At the r2SCAN meta-GGA level, YNi<sub>2</sub>B (P6<sub>2</sub>22) shows a plasma frequency of 1.89 eV, a rms Fermi velocity of 2.54 ×10⁵ m/s, a resistivity times mean free path of 37.8 ×10⁻¹⁶ Ω m², a lowest plasma frequency of 1.68 eV, a highest plasma frequency of 2.25 eV and a resistivity times mean free path along best axis of 27.6 ×10⁻¹⁶ Ω m². According to r2SCAN meta-GGA, Sr2AlGe2 (C2/m) has a plasma frequency of 2.28 eV, a rms Fermi velocity of 3.75 ×10⁵ m/s, a resistivity times mean free path of 37.8 ×10⁻¹⁶ Ω m², a lowest plasma frequency of 1.94 eV, a highest plasma frequency of 2.64 eV and a resistivity times mean free path along best axis of 28.7 ×10⁻¹⁶ Ω m². According to r2SCAN meta-GGA, Ca<sub>2</sub>IrGe<sub>3</sub> (Fmmm) has a plasma frequency of 3.11 eV, a rms Fermi velocity of 3.83 ×10⁵ m/s, a resistivity times mean free path of 21.4 ×10⁻¹⁶ Ω m², a lowest plasma frequency of 1.93 eV, a highest plasma frequency of 3.65 eV and a resistivity times mean free path along best axis of 15.8 ×10⁻¹⁶ Ω m². According to r2SCAN meta-GGA, Ca<sub>3</sub>Zn<sub>2</sub>Al<sub>4</sub> (C2/m) has a plasma frequency of 3.39 eV, a rms Fermi velocity of 5.53 ×10⁵ m/s, a resistivity times mean free path of 25.6 ×10⁻¹⁶ Ω m², a lowest plasma frequency of 2.87 eV, a highest plasma frequency of 4.17 eV and a resistivity times mean free path along best axis of 17.3 ×10⁻¹⁶ Ω m². According to r2SCAN meta-GGA, Li3Pu3TaS8 (R-3m) has a plasma frequency of 1.15 eV, a rms Fermi velocity of 1.52 ×10⁵ m/s, a resistivity times mean free path of 72.2 ×10⁻¹⁶ Ω m², a lowest plasma frequency of 0.49 eV, a highest plasma frequency of 1.37 eV and a resistivity times mean free path along best axis of 51.4 ×10⁻¹⁶ Ω m². According to r2SCAN meta-GGA, La<sub>2</sub>Y<sub>2</sub>Pt<sub>3</sub> (I2<sub>1</sub>3) has a plasma frequency of 1.73 eV, a rms Fermi velocity of 1.93 ×10⁵ m/s and a resistivity times mean free path of 35.8 ×10⁻¹⁶ Ω m². According to r2SCAN meta-GGA, PrNi<sub>3</sub>In<sub>6</sub> (Pmmn) has a plasma frequency of 3.73 eV, a rms Fermi velocity of 5.02 ×10⁵ m/s, a resistivity times mean free path of 18.4 ×10⁻¹⁶ Ω m², a lowest plasma frequency of 2.65 eV, a highest plasma frequency of 4.65 eV and a resistivity times mean free path along best axis of 11.9 ×10⁻¹⁶ Ω m². According to r2SCAN meta-GGA, Mg<sub>2</sub>Zn<sub>3</sub>Ge (R-3m) has a plasma frequency of 7.31 eV, a rms Fermi velocity of 11.1 ×10⁵ m/s, a resistivity times mean free path of 11.0 ×10⁻¹⁶ Ω m², a lowest plasma frequency of 6.49 eV, a highest plasma frequency of 8.71 eV and a resistivity times mean free path along best axis of 8.23 ×10⁻¹⁶ Ω m². According to r2SCAN meta-GGA, LiFe<sub>6</sub>Ge<sub>5</sub> (R-3m) has a plasma frequency of 2.19 eV, a rms Fermi velocity of 2.41 ×10⁵ m/s, a resistivity times mean free path of 27.5 ×10⁻¹⁶ Ω m², a lowest plasma frequency of 1.75 eV, a highest plasma frequency of 2.38 eV and a resistivity times mean free path along best axis of 23.5 ×10⁻¹⁶ Ω m². At the r2SCAN meta-GGA level, ScMgPt<sub>4</sub>Ga<sub>2</sub> (P4/mmm) shows a plasma frequency of 6.21 eV, a rms Fermi velocity of 9.19 ×10⁵ m/s, a resistivity times mean free path of 11.9 ×10⁻¹⁶ Ω m², a lowest plasma frequency of 2.29 eV, a highest plasma frequency of 7.43 eV and a resistivity times mean free path along best axis of 8.35 ×10⁻¹⁶ Ω m². According to r2SCAN meta-GGA, Mg<sub>2</sub>Au<sub>9</sub>Zn (P4/mmm) has a plasma frequency of 7.69 eV, a rms Fermi velocity of 11.4 ×10⁵ m/s, a resistivity times mean free path of 9.71 ×10⁻¹⁶ Ω m², a lowest plasma frequency of 7.69 eV, a highest plasma frequency of 7.70 eV and a resistivity times mean free path along best axis of 9.67 ×10⁻¹⁶ Ω m². At the r2SCAN meta-GGA level, Sc<sub>7</sub>Au<sub>3</sub>N<sub>2</sub> (Cmmm) shows a plasma frequency of 2.35 eV, a rms Fermi velocity of 2.03 ×10⁵ m/s, a resistivity times mean free path of 21.9 ×10⁻¹⁶ Ω m², a lowest plasma frequency of 1.52 eV, a highest plasma frequency of 3.00 eV and a resistivity times mean free path along best axis of 14.3 ×10⁻¹⁶ Ω m².